Calculated properties

r²SCAN+rVV10 with HSE06 band edges predicts that the TiO$_2$(100) [P4$_2$/mnm]/PbTe(100) [Fm$\bar{3}$m] heterojunction has a valence-band offset (TiO$_2$ minus PbTe) of -3.14 eV and a conduction-band offset (TiO$_2$ minus PbTe) of -0.152 eV.
HSE06 + SOC gives electrons in Al4Sb3As (P-43m) a peak τ-scaled power factor σS²/τ at 300 K of 7.4 ×10¹⁰ W/(m K² s), a peak τ-scaled power factor σS²/τ at 600 K of 30 ×10¹⁰ W/(m K² s) and a peak τ-scaled power factor σS²/τ at 900 K of 67 ×10¹⁰ W/(m K² s).
r²SCAN gives BeCdSn$_2$P$_4$ (I$\bar{4}$) (at 600 K) a frequency at which the normalised accumulated lattice thermal conductivity reaches 50% of 41 cm⁻¹ and a frequency at which the normalised accumulated lattice thermal conductivity reaches 90% of 89 cm⁻¹.
r²SCAN predicts that Sr2Ge2Si (C2/m) has a volume-normalized absorption cross section of a small nanosphere in water (400–700 nm) of 13 μm²/μm³ and a volume-normalized absorption cross section of a small nanosphere in water (700–1350 nm) of 7.3 μm²/μm³.